- ZnGaAlS4 (I-4): r2SCAN meta-GGA unit cell volume (14 atoms) 292.9 Å³
- β-ThSi₂: PET-MAD (a learned potential that was trained on r2SCAN), at its own relaxed structure and not DFT's unit cell volume 60.96 Å³, number of atoms in the cell 3
- MnPd₈Zn₂ intermetallic (No. 12): r2SCAN meta-GGA unit cell volume 321.9 Å³, number of formula units Z 2
- Sn2Sb2PoTe4 (P-3m1): optB86b-vdW unit cell volume 295.0 Å³, number of atoms in the cell 9, volume per atom 32.78 Å³
- SnSi₂Ge₃ (No. 44): DFT-LDA unit cell volume (12 atoms) 274.5 Å³
- W2MoSi2 (P4/mbm): BEEF-vdW unit cell volume 145.4 Å³, number of formula units Z 2
- Ba₃CaBe₂N₄ (barium calcium beryllium nitride) (No. 38): PET-OMAD-S (machine-learned potential) unit cell volume 376.1 Å³, number of formula units Z 2
- AgAu2Cu2 (C2/m): r2SCAN+SOC unit cell volume 150.9 Å³, number of formula units Z 2
- HfAuZn4 (P6/mmm): SevenNet-0 (machine-learned potential) unit cell volume (6 atoms) 97.57 Å³
- MgCdTeS (No. 160): r2SCAN+rVV10 unit cell volume (hexagonal axes) 341.3 Å³, number of formula units Z 3
- HgIn₂Se₃ (mercury indium selenide) (No. 156): r2SCAN+rVV10 unit cell volume 179.0 Å³, number of formula units Z 1, volume per atom 29.84 Å³
- CuCoCl3I (P1): PET-OMat-S (machine-learned potential) unit cell volume 179.9 Å³, number of atoms in the cell 6